{"compound": "CoNi6Rh", "space_group": "P4/mmm", "method": "r²SCAN", "volume scaling exponent of the magnetic moment": 0.66, "bulk modulus B [GPa]": 219}